Simulation summary

We ran r2SCAN+rVV10 on melt-quenched amorphous Ge₄₆Te₅₄ (remark: a learned potential made the glass) and found that its density is 5.594 g/cm³, its elastic modulus (E) is 28.892 GPa, its average atomic coordination is 2.956, its mean bond distance is 2.740 Å and its formation energy per atom (E_form) is 0.060 eV/atom.
We ran r2SCAN+U on CaGa₂VO₆ (C2/c, monoclinic) and found that its density is 4.16 g/cm³.
When ordered Mg₀.₅Zn₀.₅Ga (Pnma, orthorhombic) is calculated with DFT-r2SCAN, the density is 5.51 g/cm³, the energy above the convex hull of competing phases is 35 meV atom⁻¹, the E_coh is 2.30 eV/atom and the density of states at the Fermi energy is 0.26 per eV per atom.
We ran DFT-r2SCAN on Ca₂WAl (Imma, orthorhombic) and found that its density is 4.13 g/cm³, its energy above the convex hull of competing phases is 90 meV atom⁻¹, its E_coh is 4.00 eV/atom and its density of states at the Fermi energy is 0.49 per eV per atom.
We ran DFT-r2SCAN on PdAu2 (Cmmm) and found that its density is 16.63 g/cm³, its nearest-neighbor distance averaged over all atoms is 2.833 Å, its lattice constant a is 4.107 Å, its b-axis lattice constant is 12.31 Å and its c is 3.954 Å.
When Ti₃Ni₂Zn₃ (P4/mmm, tetragonal) is calculated with DFT-r2SCAN, the density is 6.73 g/cm³, the energy above the convex hull of competing phases is 102 meV atom⁻¹, the E_coh is 3.73 eV/atom and the density of states at the Fermi energy is 0.62 per eV per atom.
When ordered In₀.₅Ga₀.₅P (R3m, rhombohedral) (R3m site ordering, fraction of unlike pairs = 38%) is calculated with DFT-r2SCAN, the density is 4.457 g/cm³, the nearest-neighbor distance averaged over all atoms is 2.416 Å, the lattice constant a is 4.013 Å and the c is 79.00 Å.
We ran DFT-r2SCAN on Ca₂FeNbO₆ (P2₁/c, monoclinic) and found that its density is 4.62 g/cm³, its energy above the convex hull of competing phases is -11 meV atom⁻¹ and its E_coh is 6.10 eV/atom.
When melt-quenched amorphous 37.7SnO₂·18.2In₂O₃·32.5ZnO·11.7Ga₂O₃ is calculated with r2SCAN+rVV10 (remark: a learned potential made the glass), the density is 6.29 g/cm³.
When Sc4C3 (I-43d) is calculated with DFT-r2SCAN, the density is 3.84 g/cm³, the energy above the convex hull of competing phases is -46 meV atom⁻¹ and the E_coh is 6.21 eV/atom.
When CsSc₂ThAsTe₃ (R3m, rhombohedral) is calculated with DFT-r2SCAN, the density is 6.12 g/cm³, the E_coh is 4.51 eV/atom and the density of states at the Fermi energy is 0.421 per eV per atom.
When Pb₃ZnS₄ (P4̄3m, cubic) is calculated with DFT-HSE06, the density is 5.413 g/cm³, the nearest-neighbor distance averaged over all atoms is 2.572 Å, the lattice constant a is 6.300 Å and the average nearest-neighbor distance at the 4-coordinate Pb site is 2.852 Å.
We ran DFT-r2SCAN on Rh₂HgGa (P4₂/mmc, tetragonal) and found that its density is 12.89 g/cm³, its nearest-neighbor distance averaged over all atoms is 2.648 Å, its lattice constant a is 6.325 Å, its c is 6.134 Å and its average nearest-neighbor distance at the 12-coordinate Rh site is 2.810 Å.
We ran DFT-r2SCAN on ordered Ba₁.₈₇₅Sr₀.₁₂₅BiAlO₆ (R3m, rhombohedral) and found that its density is 7.31 g/cm³, its energy above the convex hull of competing phases is 82 meV atom⁻¹, its E_coh is 5.10 eV/atom and its density of states at the Fermi energy is 0.15 per eV per atom.
We ran r2SCAN+U on CaW(PO₄)₂ (C2/m, monoclinic) and found that its density is 4.54 g/cm³.
When Fe₃Al₂ (R3̄m, rhombohedral) is calculated with DFT-r2SCAN, the density is 5.43 g/cm³, the energy above the convex hull of competing phases is 133 meV atom⁻¹, the E_coh is 4.34 eV/atom and the density of states at the Fermi energy is 0.45 per eV per atom.